First-principles data

tetragonal Mg$_{5}$CuZn (space group P4/mmm, no. 123) by r²SCAN => imaginary part of the interband dielectric function at 0.5 eV 91, imaginary part of the interband dielectric function at 0.75 eV 30, imaginary part of the interband dielectric function at 1 eV 17, imaginary part of the interband dielectric function at 1.25 eV 22, imaginary part of the interband dielectric function at 1.5 eV 30, imaginary part of the interband dielectric function at 2 eV 24
orthorhombic TiMo$_{15}$ (space group Cmmm, no. 65) by r²SCAN => formation energy -0.05 eV atom⁻¹
monoclinic TlV$_{5}$S$_{8}$ (space group Cm, no. 8) by r²SCAN => E$_{hull}$ 0.0 meV per atom, energy of cohesion 4.67 eV atom⁻¹, ρ$_{calc}$ 4.63 g/cc, formation energy with SOC -1.153 eV atom⁻¹; vs measured: TlV5S8 (C2): density 4.9 g/cm³ (measured density)
tetragonal Ti$_{2}$Bi (space group I4/mmm, no. 139) by r²SCAN => formation energy -0.25 eV atom⁻¹
cubic Sr$_{3}$Co$_{4}$Ga$_{4}$ (space group I$\bar{4}$3m, no. 217) by r²SCAN => stiffness coefficient c$_{11}$ 117 GPa, stiffness coefficient c$_{12}$ 38.0 GPa, stiffness coefficient c$_{44}$ 36.4 GPa
orthorhombic Ca$_{2}$Ir$_{2}$Ge (space group Immm, no. 71) by r²SCAN => bulk elastic modulus 106 GPa
tetragonal YTi$_{2}$Nb (space group P4/mmm, no. 123) by r²SCAN => plasma frequency 3.13 eV, root-mean-square Fermi velocity 2.63 ×10⁵ m/s, figure of merit ρ$_{0λ}$ 13.9 ×10⁻¹⁶ Ω m², smallest principal plasma frequency 2.98 eV, max. plasma freq. 3.39 eV, ρλ along the most favorable axis 12.7 ×10⁻¹⁶ Ω m²
monoclinic Ti$_{4}$Ta$_{3}$ (space group P2$_{1}$/m, no. 11) by r²SCAN => formation energy 0.07 eV atom⁻¹
Be$_{2}$C(111) [Fm$\bar{3}$m]/CdTe(111)B [F$\bar{4}$3m] heterostructure by r2SCAN+rVV10 with HSE06 band edges => band offset VBM(Be$_{2}$C) − VBM(CdTe) 0.69 eV, band offset CBM(Be$_{2}$C) − CBM(CdTe) 1.31 eV
cubic IrSn$_{2}$(311) surface (space group Fm$\bar{3}$m, no. 225), 5.7 Å thin film by HSEsol => D(E) averaged from about 0.2 eV below to about 0.2 eV above E$_{F}$ 0.427 states/eV per atom
Ba2IrPtN (space group P4/mmm) by r2SCAN+rVV10 => imaginary part of the interband dielectric function at 3 eV 11, imaginary part of the interband dielectric function at 5 eV 4.5
rhombohedral Ag$_{3}$BO$_{3}$ (space group R$\bar{3}$c, no. 167), $\mathrm{V_{O}}$ center by r2SCAN with HSE06 band edges (remark: further charges may be stable) => zero-phonon line for electron capture in charge state +2 1.13 eV, relaxation energy for electron capture in charge state +2 0.40 eV, avg. phonon energy (e⁻ capture at q = +2) 31 meV, lower bound on the electron–phonon coupling strength (Huang–Rhys S) for electron capture at defect charge +2 13.1, classical activation energy for non-radiative electron capture by a centre of charge +2 0.33 eV, luminescence band maximum for radiative capture of an electron by the defect with charge +2 0.73 eV
rhombohedral AgSmSe$_{2}$ (space group R$\bar{3}$m, no. 166) by GGA-PBEsol => volume per atom 23.3 Å3/atom
trigonal W$_{2}$RuIr$_{4}$Cu (space group P3m1, no. 156) by MACE-MPA-0 (machine-learned potential) => elastic stiffness c44 97.60 GPa, ν$_{H}$ 0.320, polycrystalline longitudinal sound velocity 5.042 km/s, polycrystalline shear wave velocity 2.596 km/s, elastic Debye temperature θ$_{D}$ 355.0 K
spinel ZnAl$_{2}$S$_{4}$, $\mathrm{V_{S}}$ center, in the growth regime where the defect forms most readily by r2SCAN with HSE06 band edges (remark: further charges may be stable) => formation energy with the Fermi level at midgap 1.00 eV
monoclinic LaMnTeO$_{6}$ (space group C2/c, no. 15) by r2SCAN+U => volume per atom 13.6 Å3/atom
Ni2Si (space group Pnma) by r²SCAN => ρ$_{calc}$ 7.56 g/cc, energy of cohesion 5.19 eV atom⁻¹, total DOS at the Fermi energy 0.472 per eV per atom; vs measured: density 7.4 g/cm³ (300 K)
trigonal ordered CdS$_{0.5}$Se$_{0.25}$Te$_{0.25}$ (space group P3m1, no. 156) by PET-OMat-S+D3(BJ) (machine-learned potential) => bulk elastic modulus 50 GPa
triclinic Ti$_{2}$Ta$_{4}$Nb$_{5}$ (space group P$\bar{1}$, no. 2) by r²SCAN => calculated band gap with SOC 0.00 eV
orthorhombic La$_{2}$NCl$_{3}$ (space group Ibam, no. 72) by HSE => optical permittivity ε$_{opt}$ 3.93, refractive index (RI) 1.98, birefringence magnitude 0.094, below-gap reflectance 0.109, optical polarizability 17.5 Å³ per formula unit
GaSe(0001) [P6$_{3}$/mmc] on top of SrMg$_{2}$Bi$_{2}$(0001) [P$\bar{3}$m1] by r2SCAN+rVV10 => W$_{sep}$ 0.27 J/m2, minimum interfacial distance 3.03 Å
tetragonal Fr$_{2}$CdBr$_{2}$Cl$_{2}$ (space group I4/mmm, no. 139) by r2SCAN+SOC => bandgap (r2SCAN, SOC included) 3.26 eV
CuScS$_{2}$(11$\bar{2}$0) [P3m1] on top of Ag$_{2}$SiS$_{3}$(10$\bar{1}$) [P2$_{1}$/c] by r2SCAN+rVV10 => W$_{sep}$ 0.590 J/m2, minimum interfacial distance 2.23 Å, interface dipole Δ -0.568 eV
Zr2TcTl (space group P4/mmm) by r²SCAN => CIE L* 80, color coordinate a* 0.00, b* (CIELAB color) 0.00, CIELAB chroma 1